Calculated properties

We ran r2SCAN on MgFePt2 (P4/mmm) and found that its reflectance at 450 nm is 63 %, its reflectance at 550 nm is 65 %, its reflectance at 633 nm is 63 % and its reflectance at 650 nm is 63 %.

When Ti5Fe4Al (P4/mmm) is calculated with r2SCAN, the reflectance at 450 nm is 48 %, the reflectance at 550 nm is 51 %, the reflectance at 633 nm is 53 % and the reflectance at 650 nm is 54 %.

When Nb6Mo5Ru (Immm) is calculated with r2SCAN, the reflectance at 450 nm is 56 %, the reflectance at 550 nm is 59 %, the reflectance at 633 nm is 62 % and the reflectance at 650 nm is 62 %.

When Ag3Au4Ga4 (P-1) is calculated with r2SCAN, the reflectance at 450 nm is 71 %, the reflectance at 550 nm is 72 %, the reflectance at 633 nm is 74 % and the reflectance at 650 nm is 75 %.

We ran r2SCAN on Ba2Pt4CuZn3 (P-4m2) and found that its reflectance at 450 nm is 47 %, its reflectance at 550 nm is 48 %, its reflectance at 633 nm is 52 % and its reflectance at 650 nm is 52 %.

We ran r2SCAN on LuNiGe2 (Immm) and found that its reflectance at 450 nm is 47 %, its reflectance at 550 nm is 51 %, its reflectance at 633 nm is 50 % and its reflectance at 650 nm is 50 %.

When MgZnGe (P4/nmm) is calculated with r2SCAN, the reflectance at 450 nm is 66 %, the reflectance at 550 nm is 55 %, the reflectance at 633 nm is 48 % and the reflectance at 650 nm is 46 %.

When Co2MnIn (P4/mmm) is calculated with r2SCAN, the reflectance at 450 nm is 51 %, the reflectance at 550 nm is 48 %, the reflectance at 633 nm is 46 % and the reflectance at 650 nm is 46 %.

When AgGa2Al3 (C2/m) is calculated with r2SCAN, the reflectance at 450 nm is 84 %, the reflectance at 550 nm is 83 %, the reflectance at 633 nm is 83 % and the reflectance at 650 nm is 83 %.

We ran r2SCAN on Ba2IrPdIn4 (Amm2) and found that its reflectance at 450 nm is 48 %, its reflectance at 550 nm is 48 %, its reflectance at 633 nm is 54 % and its reflectance at 650 nm is 54 %.

We ran r2SCAN on NbRh4In3 (I4/mmm) and found that its reflectance at 450 nm is 57 %, its reflectance at 550 nm is 58 %, its reflectance at 633 nm is 56 % and its reflectance at 650 nm is 56 %.

When half-Heusler MgCuSb is calculated with r2SCAN, the reflectance at 450 nm is 52 %, the reflectance at 550 nm is 47 %, the reflectance at 633 nm is 44 % and the reflectance at 650 nm is 44 %.

We ran r2SCAN on ω-Nb (P6/mmm) and found that its reflectance at 450 nm is 61 %, its reflectance at 550 nm is 66 %, its reflectance at 633 nm is 67 % and its reflectance at 650 nm is 67 %.

We ran r2SCAN on PdAl6 (Cmcm) and found that its reflectance at 450 nm is 77 %, its reflectance at 550 nm is 80 %, its reflectance at 633 nm is 81 % and its reflectance at 650 nm is 81 %.

We ran r2SCAN on Y3CBi (P4/mbm) and found that its reflectance at 450 nm is 32 %, its reflectance at 550 nm is 32 %, its reflectance at 633 nm is 39 % and its reflectance at 650 nm is 42 %.

When TaMoPt2 (I4/mmm) is calculated with r2SCAN, the reflectance at 450 nm is 59 %, the reflectance at 550 nm is 60 %, the reflectance at 633 nm is 61 % and the reflectance at 650 nm is 62 %.